orthorhombic NaPbLaTe3 in Imm2, temperature: 600, bands: hse06, carriers: holes, doping: 19 by perturbation theory (r2SCAN) → optical dielectric constant (AMSET input) 9.3
orthorhombic GaSbTe in Pnma, temperature: 900, bands: hse06, carriers: holes, doping: 19 by perturbation theory (r2SCAN) → optical dielectric constant (AMSET input) 9.3
InGa3N4 in Cm by perturbation theory (r2SCAN) → optical dielectric constant (AMSET input) 6.0
SrCaTi2Ge2O10 in P21 by perturbation theory (r2SCAN) → optical dielectric constant (AMSET input) 4.2
trigonal Ge2Si2IBr in P3m1, temperature: 300, bands: hse06, carriers: electrons, doping: 19 by perturbation theory (r2SCAN) → optical dielectric constant (AMSET input) 7.9
tetragonal Zn2GeSiAs4 in I-4 by perturbation theory (r2SCAN) → optical dielectric constant (AMSET input) 12.1
triclinic ZnSnF4 in P-1 by perturbation theory (r2SCAN) → optical dielectric constant (AMSET input) 3.3
orthorhombic BiCuTe2 in Pnma by perturbation theory (r2SCAN) → optical dielectric constant (AMSET input) 19.5